According to r2SCAN, AlGaZn$_2$ (No. 12) has a volume of the conventional unit cell of 123.9 Å³ and a number of atoms in the cell of 8.
According to PBEsol, Ag4Cd2SiGeS4Se4 (Amm2) has a volume of the conventional unit cell of 754.3 Å³, a number of formula units Z of 2 and a volume per atom of 23.57 Å³.
According to PBE, In2GaAl3N6 (P31m) has a volume of the conventional unit cell (Z = 1) of 150.1 Å³ and a volume per atom of 12.51 Å³.
At the PET-MAD-S 1.6 (machine-learned potential) level, Al5C3N (P63mc) shows a volume of the conventional unit cell (18 atoms) of 203.7 Å³ and a volume per atom of 11.32 Å³.